With DFT (r2SCAN), we obtain for Mn2FePt (space group #119) a nearest neighbours (Mn–Fe) of 2.65 Å and a nearest neighbours (Mn–Pt) of 2.65 Å.